{"formula": "Tb3Cu3Sb4", "sg": "I-43d, cubic", "xc": "r²SCAN", "stiffness coefficient c11 [GPa]": 159, "stiffness coefficient c12 [GPa]": 46.0, "stiffness coefficient c44 [GPa]": 55.7}
{"formula": "W4Cr2Al3C3", "sg": "C2/c, monoclinic", "xc": "r²SCAN", "Vzz at the Cr nucleus [×10²¹ V/m²]": 1.80, "ηQ(Cr)": 0.62, "Cr quadrupolar coupling magnitude [MHz]": 6.52, "highest ν_NQR(Cr) [MHz]": 3.46}
{"formula": "CaLaNi17", "sg": "R3m, rhombohedral", "xc": "r²SCAN", "total magnetic moment per atom [μB per atom]": 0.5}
{"formula": "Ca2Pt3O8", "sg": "R-3m, rhombohedral", "case": "conduction-band electrons", "xc": "r2SCAN + SOC", "absolute Seebeck coefficient S(T = 600 K) at doping level N = 1e+18 cm⁻³ [μV K⁻¹]": -762, "absolute Seebeck coefficient S(T = 600 K) at doping level N = 1e+19 cm⁻³ [μV K⁻¹]": -564, "absolute Seebeck coefficient S(T = 600 K) at doping level N = 1e+20 cm⁻³ [μV K⁻¹]": -365, "absolute Seebeck coefficient S(T = 600 K) at doping level N = 1e+21 cm⁻³ [μV K⁻¹]": -165}